DFT results

Within DFT (PBEsol), Mg2SiO4 (Fd-3m) (at 5 GPa) is found to have an effective mass of electrons of 0.39 m₀.

Within GLLB-SC, wurtzite zinc(II) selenide ((0001) plane strained biaxially by -3%) is found to have an effective mass of electrons of 0.12 m₀. In the lab, unstrained ZnSe (phase not stated) shows an electron mass of 0.17 m_e (300 K, zincblende and wurtzite not distinguished).

Within r2SCAN meta-GGA, thallous chloride (No. 225) is found to have an effective mass of electrons of 0.35 m₀. As measured, TlCl (Pm-3m) has an electron mass of 0.56 m_e (polaron mass, cyclotron resonance).

magnesia (-1.6% strain applied along the [001] axis) was studied in DFT (PBE), where its effective mass of electrons equals 0.35 m₀.

Within DFT-LDA, barium triselenide (No. 113) is found to have an effective mass of electrons of 0.34 m₀.

Ga4TeSe2S (No. 8) was studied in DFT (PBE) (remark: doubtful), where its effective mass of electrons equals 0.20 m₀.

loellingite iron diarsenide (+3% [100] uniaxial strain, lateral dimensions fixed) was studied in r2SCAN meta-GGA, where its effective mass of electrons equals 1.24 m₀.

Within r2SCAN meta-GGA, ilmenite-type magnesium metastannate (No. 148) is found to have an effective mass of electrons of 0.32 m₀.